formula & symmetry & system & method & result \\
\hline
SrNb8O14 & No. 55 & n-type carriers & HSE06 + spin-orbit coupling & maximum power factor per unit relaxation time (PF/τ) at 300 K 5.7 ×10¹⁰ W/(m K² s); maximum power factor per unit relaxation time (PF/τ) at 600 K 14 ×10¹⁰ W/(m K² s); maximum power factor per unit relaxation time (PF/τ) at 900 K 22 ×10¹⁰ W/(m K² s) \\
MgInGaF6 & No. 149 & - & r2SCAN & theoretical V(∂Eg^dir/∂V) 3.41 eV; B 39.0 GPa \\
MgAg2GeS4 & No. 111 & - & mBEEF & formation energy per atom -0.61 eV per atom \\
CaAgZn & No. 12 & - & r2SCAN & elastic constant C44 18.4 GPa; elastic constant C55 17.2 GPa; elastic constant C66 21.8 GPa; elastic constant C15 -0.5 GPa; elastic constant C25 7.1 GPa; elastic constant C35 3.5 GPa \\
ScRh2Bi & No. 225 & - & r2SCAN & average Bader charge of Sc 1.58 e; average Bader charge of Rh -0.86 e; average Bader charge of Bi 0.15 e \\
ScAlN2(010) [wurtzite (10-10)] with a SiO2(001) (I-42d) overlayer & - & - & r²SCAN+rVV10 & minimum atom–atom distance between film and substrate 1.72 Å \\
K2Cu(SeO4)2 & No. 2 & - & r²SCAN + spin-orbit coupling & mL(Cu) with the spin axis along [1 −0.16 0.26] 0.025 μB; mL(Cu) with the spin axis along [0.02 1 −0.36] 0.026 μB \\
Y3InN2 & No. 194 & - & r2SCAN & R at λ = 450 nm 25 %; R at λ = 550 nm 45 %; R at λ = 633 nm 55 %; R at λ = 650 nm 55 % \\